Calculated properties

r²SCAN+rVV10 shifted to the HSE06 gap run on HfHCl₃ in Ima2, No. 46 finished: refractive index for 589 nm light polarised parallel to the a-axis = 1.77, index of refraction for b-polarized light (589 nm) = 1.62, refractive index nc at 589 nm = 1.71
r²SCAN+U run on Mn₃O₄F₂ in P2₁/c, No. 14 finished: dNN(Mn–O) = 1.87 angstrom, dNN(Mn–F) = 2.00 angstrom
r2SCAN run on La₂GaSi in Amm2, No. 38 finished: logarithmic derivative of the magnetic moment with respect to volume = 0.58, bulk modulus = 59.5 GPa
r2SCAN run on Sr₂Ir₃As₄ in Fmmm, No. 69 finished: interband contribution to ε2 at 3 eV = 19, interband contribution to ε2 at 5 eV = 7.9
r²SCAN+U+rVV10 run on MoAs2O7 in P21/c finished: layer thickness d (between outermost atomic centres) = 5.98 angstrom, center-to-center distance between adjacent layers in the bulk = 6.43 angstrom, shortest interatomic distance between layers = 2.76 angstrom
r2SCAN run on ScNi₄In in F4̄3m, No. 216 finished: E_form = -0.40 eV/atom
r2SCAN run on Y₃Au₄Ga₇ in Immm, No. 71 finished: crystal density = 9.53 g/cm^3, formation energy ΔEcp relative to the most competing phases = 41 meV atom⁻¹, energy of cohesion = 3.92 eV/atom, density of states at the Fermi level = 0.30 per eV per atom
r2SCAN run on TiRuIrAl in F-43m, at 300 K finished: frequency below which phonons contribute 50% of κL = 92 cm^-1, frequency below which phonons contribute 90% of κL = 207 cm^-1